* RbKHg2As2 (P-3m1, #164): r2SCAN+rVV10 rms thermal displacement of As atoms parallel to c at 298 K 0.178 Å, As RMS displacement ⊥ c at 298 K 0.106 Å
* In2P2O7 (P21/c, #14), mobile holes (h⁺): HSE06 with spin–orbit coupling (remark: The holes are so heavy that they may hop rather than move in bands, which the calculation assumes) absolute Seebeck coefficient S(T = 300 K) at doping level N = 1e+18 cm⁻³ 698 uV/K, absolute Seebeck coefficient S(T = 300 K) at doping level N = 1e+19 cm⁻³ 499 uV/K, absolute Seebeck coefficient S(T = 300 K) at doping level N = 1e+20 cm⁻³ 303 uV/K, absolute Seebeck coefficient S(T = 300 K) at doping level N = 1e+21 cm⁻³ 121 uV/K
* Co2PtCu (Pmmm, #47): DFT-LDA density of states within about 0.2 eV of the Fermi energy 1.072 states/eV per atom, average Fermi velocity 2.676 10⁵ m/s, spin polarization around the Fermi energy -67.10 %, Hill-averaged shear modulus GH 110.3 GPa, polycrystalline Young's modulus (Hill) 288.3 GPa, maximum spin magnetic moment on a single atom 1.626 μB
* ScSbSe3 (R3m, #160): vdW-DF3-opt2 D_calc 5.31 g/cm3, energy above the convex hull of competing phases 29 meV per atom
* CaWBO5 (C2/c, #15): r2SCAN+U W 5d electron count per atom (filled states) 3.3, VBM-referenced center of mass of the occupied W 5d partial DOS -5.35 eV, B 2p electron count per atom (filled states) 1.0, VBM-referenced center of mass of the occupied B 2p partial DOS -6.85 eV, O 2p electron count per atom (filled states) 5.0, VBM-referenced center of mass of the occupied O 2p partial DOS -4.57 eV
* CuAu2Zn (P4/mmm, #123): AM05 atomic volume 15 Å3/atom
* ordered In0.5Al0.5N (Pna21, #33): r2SCAN meta-GGA lattice dilation term of the bandgap temperature coefficient at 300 K -0.05 meV/K, thermal-expansion term of the zero-point band-gap renormalisation -36 meV, thermal expansion (TE) correction to the static-lattice bandgap at 300 K -41 meV
* MnPd6Pt (Fm-3m, #225): r2SCAN with spin–orbit coupling orbital magnetic moment of manganese with spins along the a axis 0.005 μB, orbital magnetic moment of palladium with spins along the a axis 0.021 μB, orbital magnetic moment of platinum with spins along the a axis 0.127 μB
* kesterite Ag2ZnGeS4 (I-4, #82): r2SCAN with independent particles and HSE06's gap, at 589 nm birefringence Δn at 589 nm for a photon energy below the direct gap 0.000, refractive index n at 589 nm (below the direct band gap) 2.67
* RbGeB3O7 (Pna21, #33): r2SCAN meta-GGA (remark: without LO-TO splitting) top zone-centre optical mode 1494 1/cm
* Cs3KHg2F9 (P-3m1, #164): r2SCAN meta-GGA Hg atomic magnetic moment μ(Hg) 0.17 μB
* CO2 (Pbcn): DD-r2SCANH theoretical band-gap energy 12.0 eV
* Rb2CuVS4 (Fddd, #70): a fit to the RPA's screening (on r2SCAN's bands) screening wave vector 1.21 Å⁻¹
* AlB2-type YSi2(10-11) on an YbPd(110) substrate: r2SCAN+rVV10 ideal work of separation (W_sep) 1.98 J/m2, shortest film–substrate distance 2.45 Å, V_CPD 0.820 eV
* arsenopyrite-type rhodium diantimonide, Sn_Sb, 4e site at (0.16, 0.14, 0.83), most favorable growth conditions for the defect: r2SCAN with HSE06 band edges formation energy in the 0 charge state with the Fermi level at the valence band maximum 0.30 eV, formation energy in the -1 charge state with the Fermi level at the valence band maximum 0.30 eV
* Sc5Tc2O12 (C2/m, #12): r2SCAN shifted to the HSE06 gap theoretical absorption onset relative to the band gap 0.52 eV, photon energy at which the direct absorption coefficient reaches 10 μm⁻¹ 1.98 eV, direct absorption coefficient at 589 nm 14 per μm, ideal solar cell efficiency for a 0.5 μm thick absorber with direct absorption only 17.3 %